Simulation summary

r²SCAN predicts that TiRuAl2 in F-43m (remark: signs depend on the cell's orientation) has a piezoelectric stress coefficient (e14) of -0.33 C/m².
r²SCAN predicts that La4IrIn3 in P4/mmm has a unscreened plasma energy of free electrons of 3.68 eV, a least unscreened plasma energy over polarisations of 2.57 eV, a lowest plasmon of 11.56 eV, a plasmonic quality −ε1/ε2 at 633 nm of 0.13, a sunlight absorbed by an opaque piece of 40 % and a daylight through a 10 nm film of 24 %.
r²SCAN predicts that CrHf₃S₆ in R3̄ has a theoretical band gap with spin-orbit coupling of 0.00 eV.
r²SCAN gives Hf₂MnCo₂Al₅ in P4/mbm a field gradient Vzz (Hf) of -29.7 ×10²¹ V/m², a field gradient's asymmetry (Hf) of 0.46, a quadrupole coupling size (Hf) of 2417 MHz, a highest NQR line (Hf) of 506 MHz, a field gradient Vzz (Mn) of 1.15 ×10²¹ V/m² and a field gradient's asymmetry (Mn) of 0.00.
MACE-MPA-0 (machine-learned potential) gives Cd substituting for Cu in Rb2CuTaSe4 in P-1 (1 in 4) a substitution energy of 0.27 eV.
r²SCAN predicts that Gd₃CuSnS₇ in P6₃ has a quadrupole coupling size (Cu) of 49.1 MHz, a highest NQR line (Cu) of 24.5 MHz, a field gradient Vzz (Sn) of -2.87 ×10²¹ V/m² and a field gradient's asymmetry (Sn) of 0.00.
r²SCAN gives a (111) slab of Sr₃IrO₆ in P2₁/c a surface ionization energy of 4.39 eV.
r²SCAN gives Hf₂GeAs in P4/mmm a volume of 19.8 Å³ per atom.
r²SCAN predicts that PrRu₂Si₂ in I4/mmm has a shear modulus of 86.3 GPa, a Young's modulus of 214 GPa, a Poisson ratio of 0.24, a density of 7.57 g/cm³, a hydrostatic bulk modulus of 132 GPa and a universal anisotropy index of 0.30.
r²SCAN gives Pd₇Cu₄Sn in P3̄m1 a states at the Fermi level per eV per atom of its element (Pd 4d) of 0.32, a states at the Fermi level per eV per atom of its element (Cu 3d) of 0.14, a states at the Fermi level per eV per atom of its element (Sn 5s) of 0.085 and a states at the Fermi level per eV per atom of its element (Sn 5p) of 0.41.
r²SCAN predicts that NiZn₆ in Cmcm has a unscreened plasma energy of free electrons of 5.83 eV, a least unscreened plasma energy over polarisations of 4.45 eV, a lowest plasmon of 12.87 eV, a plasmonic quality −ε1/ε2 at 633 nm of 0.27, a sunlight absorbed by an opaque piece of 31 % and a daylight through a 10 nm film of 16 %.
r²SCAN gives Sc3MnAl3Ge2 in P-62m an electrons per atom (filled shells, Ge 4s) of 1.3, a band centre from the Fermi level (filled shells, Ge 4s) of -9.23 eV, an electrons per atom (filled shells, Ge 4p) of 3.2 and a band centre from the Fermi level (filled shells, Ge 4p) of -3.21 eV.
r²SCAN predicts that Sr₃InGa₃ in C2/m has an electrons per atom (filled shells, In 5s) of 1.2, a band centre from the Fermi level (filled shells, In 5s) of -5.67 eV, an electrons per atom (filled shells, In 5p) of 2.4, a band centre from the Fermi level (filled shells, In 5p) of -2.45 eV, an electrons per atom (filled shells, Ga 4s) of 1.3 and a band centre from the Fermi level (filled shells, Ga 4s) of -5.95 eV.
r²SCAN gives Y₃Ir₂PdSn₃ in P6̄2m a mean Bader charge (Y) of 1.71 e, a mean Bader charge (Ir) of -1.85 e, a mean Bader charge (Pd) of -1.10 e and a mean Bader charge (Sn) of -0.10 e.
EAM (force field) predicts that Ni₂AgCu₅ in C2/m has a shear modulus (Hill average) of 26.58 GPa, a Young's modulus (Hill average) of 74.03 GPa, a Poisson's ratio (Hill average) of 0.393, a longitudinal speed of sound in a polycrystal of 4.082 km/s, a transverse speed of sound in a polycrystal of 1.716 km/s and an elastic Debye temperature of 249.1 K.
r2SCAN+U shifted to the HSE06 gap predicts that Bi₂ZnCrO₆ in P1 has a refractive index at long wavelengths of 2.42, an electronic permittivity of 5.83, a refractive index at 589 nm of 2.64, a birefringence at long wavelengths of 0.167, a birefringence at 589 nm of 0.276 and an onset of direct absorption at 1 per μm of 2.21 eV.
r²SCAN predicts that HfCoNi₂ in P4/mmm has a shear modulus of 102 GPa, a Young's modulus of 261 GPa, a Poisson ratio of 0.28, a density of 11.7 g/cm³, a hydrostatic bulk modulus of 193 GPa and a universal anisotropy index of 0.46.
PBEsol gives GeO₂ in Pna2₁ a lowest optical phonon at the zone centre (negative if imaginary) of 85.05 cm⁻¹.
r²SCAN predicts that Ba₃Au₂Ge₂ in Immm has a plasma frequency of 2.34 eV, a rms Fermi velocity of 3.56 ×10⁵ m/s, a resistivity times mean free path of 34.6 ×10⁻¹⁶ Ω m², a lowest plasma frequency of 2.00 eV, a highest plasma frequency of 2.73 eV and a resistivity times mean free path along best axis of 26.7 ×10⁻¹⁶ Ω m².
HSE06 predicts that vacancy-ordered double perovskite Cs₂CrI₆ in Fm3̄m has a theoretical band gap of 0.00 eV.
r2SCAN+U predicts that Y₃Ga₃Cr₂O₁₂ in Ia3̄d has a mean on site force constant (Y) of 212 N/m, a mean on site force constant (Ga) of 379 N/m, a mean on site force constant (Cr) of 365 N/m and a mean on site force constant (O) of 227 N/m.
r2SCAN+rVV10 shifted to the HSE06 gap gives Cs3Ba2NpSe6 in C2/m a refractive index at 589 nm (perpendicular to the ab plane) of 2.41, a refractive index at 589 nm (along a) of 2.74 and a refractive index at 589 nm (along b) of 2.85.
HSE06 gives CuGa₂Se₃I in Cm a theoretical least direct gap of 1.62 eV, a theoretical band gap with spin-orbit coupling of 1.57 eV and a theoretical least direct gap with spin-orbit coupling of 1.57 eV.
r²SCAN predicts that Sc12Pd6Bi in Im-3 has a permittivity at 633 nm (ε1) of 0.42 and a permittivity at 633 nm (ε2) of 18.
r2SCAN+SOC gives hole carriers in BeAlSiO₄(OH) in P2₁/c a Seebeck coefficient at 300 K (doping 1e+18 per cm³) of 735 μV/K, a Seebeck coefficient at 300 K (doping 1e+19 per cm³) of 536 μV/K, a Seebeck coefficient at 300 K (doping 1e+20 per cm³) of 338 μV/K and a Seebeck coefficient at 300 K (doping 1e+21 per cm³) of 142 μV/K.
r²SCAN predicts that Ta₄Mo₃Fe in Pmmm has a field gradient Vzz (Fe) of 1.95 ×10²¹ V/m² and a field gradient's asymmetry (Fe) of 0.29.
r²SCAN gives ordered PbSe₀.₆Te₀.₄ in C2/m a formation energy of -0.60 eV per atom.
r²SCAN predicts that Y₃Rh₄Zn in R3̄m has a shear modulus of 39.1 GPa, a Young's modulus of 106 GPa, a Poisson ratio of 0.36, a density of 8.49 g/cm³, a hydrostatic bulk modulus of 125 GPa and a universal anisotropy index of 0.08.
r²SCAN gives Ni₂Zn₃Si in Fd3̄m a colour CIELAB (L*) of 81, a colour CIELAB (a*) of -1, a colour CIELAB (b*) of 2 and a colour CIELAB (C*) of 2.
r2SCAN+rVV10 gives a rhombohedral RbLuS₂(101̄4)/cubic BeS(110) stack a work of separation of 0.46 J/m², a shortest distance across of 2.13 Å and an interface dipole of -1.18 eV.
AMSET without the carriers' screening of phonons (r2SCAN's bands fitted to HSE06's, with spin-orbit coupling) predicts that ordered Mg₀.₅Hg₀.₅Te in R3m has a mobility of holes at 600 K by AMSET of 22 cm²/(V s), a peak power factor with holes at 600 K by AMSET of 8.1 μW/(cm K²), a Seebeck coefficient with 10¹⁹ holes per cm³ at 600 K by AMSET of 326 μV/K, a peak figure of merit with holes at 600 K for an assumed lattice of 0.31, a mobility of holes at 600 K by AMSET along the second-best axis of 31 cm²/(V s) and a rate at which polar phonons scatter holes in the pure crystal at 600 K of 160.7 per ps.
r²SCAN predicts that VWCr₁₄ in Cmmm has a plasma frequency of 3.44 eV, a rms Fermi velocity of 5.22 ×10⁵ m/s, a resistivity times mean free path of 23.1 ×10⁻¹⁶ Ω m², a lowest plasma frequency of 3.19 eV, a highest plasma frequency of 3.73 eV and a resistivity times mean free path along best axis of 19.3 ×10⁻¹⁶ Ω m².